Computed values

Compound & Space group & Theory & Remark & Total magnetic moment per formula unit [μ_B] \\
\hline
CrBO3 & R-3c & r2SCAN+U & the magnetic order is undecided & 3.0 \\
orthorhombic Ru2ZrPb3O9 & Cmmm & LDA & another spin order may be lower & 2.97 \\